Calculated properties

MgOSc3 in Pm-3m, no. 221 by optB88-vdW → average DOS within approximately ±0.2 eV of the Fermi level 0.555 states/eV per atom
2D heterostructure MoSi2N4/In2Se3-tet by r2SCAN+rVV10 with HSE06 band edges → conduction band step from In2Se3-tet to MoSi2N4 0.393 eV